First-principles data

tetragonal AgCu<sub>2</sub>Al<sub>4</sub> (space group I4mm, #107), Zn-for-Cu substitution (next to 8 Al and 4 Cu), 1 in every 10 substituted / r²SCAN / substitution energy: 0.41 eV
orthorhombic BaSc<sub>2</sub>Te<sub>4</sub> (space group Cmcm, #63), Zr-for-Sc substitution, 1 in every 8 substituted / PET-OMAD-S+D3(BJ) (machine-learned potential) / substitution energy: 1.07 eV